First-principles data

BaCe2MnS5 [I4/mcm, no. 140] was studied in r2SCAN meta-GGA, where its energy above hull equals 0.0 meV/atom, its cohesive energy equals 5.27 eV/atom and its density equals 4.85 g/cm³.